First-principles data

Within DFT (r2SCAN), VNb<sub>5</sub>Ta<sub>4</sub> [P4/mmm, #123] is found to have a magnitude of the V spin magnetic moment with spin-orbit coupling of 1.62 μ_B.

Fr2RbCmCl6 [Fm-3m] was studied in r2SCAN+rVV10, where its convex hull distance ΔE<sub>hull</sub> equals 35 meV atom⁻¹, its ρ equals 4.37 g/cm^3, its total magnetization equals 7 μB per formula unit and its formation energy per atom including spin-orbit coupling equals -2.423 eV atom⁻¹.

Within DFT (r2SCAN), Zn<sub>2</sub>Cd<sub>3</sub>MgSe<sub>6</sub> [P3m1, #156] is found to have an electron effective mass m* of 0.13 m0.

Within r2SCAN+rVV10 shifted to the HSE06 gap, orthorhombic Ba<sub>2</sub>SiP<sub>4</sub> is found to have a static index of refraction (electronic only) of 2.91, a high-frequency relative permittivity of 8.49, a RI at 589 nm of 3.58, a long-wavelength birefringence of 0.240, a 589 nm birefringence of 0.675 and a direct absorption onset at α = 1 μm⁻¹ of 2.04 eV.

Within r2SCAN+rVV10, cubic Cr<sub>3</sub>Si(100) deposited on hexagonal Ru(0001) is found to have a work of separation W<sub>sep</sub> of 5.35 J/m^2, a shortest interfacial contact distance of 2.41 Å and a V<sub>CPD</sub> of -0.655 eV.

Al<sub>4</sub>Cu<sub>3</sub>PdLa<sub>2</sub> [P-4m2, #115] was studied in DFT (r2SCAN), where its La 5d partial density of states at the Fermi level per eV per La atom equals 1.29, its La 4f partial density of states at the Fermi level per eV per La atom equals 0.081, its Pd 4d partial density of states at the Fermi level per eV per Pd atom equals 0.27, its Cu 3d partial density of states at the Fermi level per eV per Cu atom equals 0.14 and its Al 3p partial density of states at the Fermi level per eV per Al atom equals 0.71.

Within r2SCAN+rVV10, H<sub>2</sub>SO<sub>4</sub> [C2/c, #15] is found to have a shortest H–O distance of 1.00 Å and a shortest S–O distance of 1.43 Å.

GaH<sub>6</sub>B [C2/c, #15] was studied in r2SCAN+SOC, where its magnitude of the valence-band spin splitting equals 0.00 meV, its spin-splitting coefficient α<sub>VB</sub> equals 0.00 eV Å, its spin splitting Δ<sub>CB</sub> equals 0.00 meV and its coefficient α of the linear-in-k spin splitting in the conduction band equals 0.00 eV Å.

LaSbP<sub>2</sub> [Cm, #8] was studied in DFT (r2SCAN), where its occupation n_3p per P atom equals 3.7 and its band center ε_3p − E<sub>F</sub> of occupied P states equals -2.69 eV.

Ga<sub>2</sub>RhV [Fm-3m, #225] was studied in DFT (r2SCAN), where its Bader partial charge averaged over V sites equals 0.87 e, its Bader partial charge averaged over Rh sites equals -1.08 e and its Bader partial charge averaged over Ga sites equals 0.10 e.

Within PBEsol+DMFT, Ti<sub>2</sub>YAs<sub>3</sub> [I4/mmm, #139] (on the lattice of YSc2As3) is found to have a maximum long-time d-shell magnetic moment in the paramagnetic phase of 0.389 μ_B, a largest equal-time local magnetic moment of any d shell of 1.635 μ_B and a m*/m<sub>band</sub> of 1.374.

Within DFT (r2SCAN), IrNi<sub>3</sub>La<sub>2</sub>Ge<sub>4</sub> [P4mm, #99] is found to have a ρ of 8.83 g/cm^3.

Within DFT (r2SCAN), K2EuP4O12 [I-4] is found to have a volume of 14.8 Å³/atom.

Electron carriers in RhPO<sub>4</sub> [Imma, #74] was studied in r2SCAN+SOC, where its 300 K Seebeck coefficient when doped to 1e+18 carriers per cubic centimeter equals -664 μV/K, its 300 K Seebeck coefficient when doped to 1e+19 carriers per cubic centimeter equals -467 μV/K, its 300 K Seebeck coefficient when doped to 1e+20 carriers per cubic centimeter equals -276 μV/K and its 300 K Seebeck coefficient when doped to 1e+21 carriers per cubic centimeter equals -94 μV/K.

Zr2Au3Al4 [Cmce] was studied in DFT (r2SCAN), where its ε′(633 nm) equals 2.0 and its imaginary dielectric function ε<sub>2</sub>(633 nm) equals 17.

Ti<sub>2</sub>CaO<sub>4</sub> [Cmcm, #63] was studied in DFT (r2SCAN), where its longest Ti bond length in the first coordination shell equals 2.120 Å.